Calculated properties

AgAuSe₂ (C2/m) / DFT-r2SCAN / spectral width of the indefinite-permittivity range 0.00 eV / average interband ε₂ between 800 and 2500 nm 11
Cu3Au(111) on TiO2(001) (anatase structure) / r2SCAN+rVV10 with HSE06 band edges / Schottky barrier height for electrons 0.15 eV
Li₃Cu₄SnO₈ (C2/m) / DFT-r2SCAN / 3d orbital population per Cu atom (occupied states) 9.2 / Cu 3d-band center vs. E_F (occupied states) -2.75 eV / 5s orbital population per Sn atom (occupied states) 0.6 / Sn 5s-band center vs. E_F (occupied states) -7.48 eV / 5p orbital population per Sn atom (occupied states) 0.9 / Sn 5p-band center vs. E_F (occupied states) -5.38 eV
AuInBi (R-3m) / r2SCAN+rVV10 / magnetic moment per atom 0.00 μB/atom
ZrNbAlGa3 (R3m) / PET-MAD-S 1.6 (machine-learned potential) / volume per atom 16.1 Å³ per atom
GdV2O4 (I41/amd) / DFT-r2SCAN / largest atomic magnetic moment 6.82 μB / saturation magnetization 0.00 T / magnetic energy difference ΔE = E_other − E_FM (lowest-energy other order) -71 meV per magnetic atom
a-In₁₈Sb₆Se₇₆ / r2SCAN+rVV10 (remark: a learned potential made the glass) / vibrational specific heat (harmonic, T = 500 K) 0.279 J/(g K) / vibrational specific heat (harmonic, T = 600 K) 0.281 J/(g K)
Sc₃GaO₆ (R-3) / DFT-HSE06 / calculated direct band gap 6.37 eV
CaV₂O₆ (C2/m), oxygen vacancy defect, site multiplicity 4, Wyckoff letter i, coordinates 0.09, 0, 0.73 / r2SCAN with HSE06 band edges (remark: further charges may be stable) / double donor level (2+/1+) above E_v 2.24 eV / double donor level (2+/1+) below E_c 2.26 eV
LiAgRhF5 (C2/c) / DFT-r2SCAN / electron effective mass along the c axis 1.1 m_0 / electron effective mass along the b axis 39 m_0
sulvanite-type Cu₃VTe₄ / r2SCAN+rVV10 and r2SCAN (remark: signs depend on the cell's orientation) / piezoelectric charge coefficient d14 -5.9 pC/N
AgAu5Zn8 (I-4) / DFT-r2SCAN / volume-specific absorption cross-section σ_abs/V of a small sphere in H₂O (400–700 nm) 10 μm²/μm³ / volume-specific absorption cross-section σ_abs/V of a small sphere in H₂O (700–1350 nm) 2.3 μm²/μm³
Fr₂KCeF₆ (Fm-3m) / r2SCAN+U / calculated band gap E_g 1.99 eV
N₂S₃O₂ (C2/c), at a pressure of 8 GPa / r2SCAN+D3(BJ) / min. optical phonon freq. at Γ (imag. as negative) 65.22 1/cm
Rb₃BS₃ (P2₁/c) / r2SCAN+rVV10 and r2SCAN / electron Fröhlich parameter α_e 9.19 / Fröhlich polaron coupling constant for holes 8.91 / mean LO phonon frequency ω_LO 23 meV
PtAl₃ (Pm-3m) / PET-OMAD-S (machine-learned potential) / E_f -0.48 eV per atom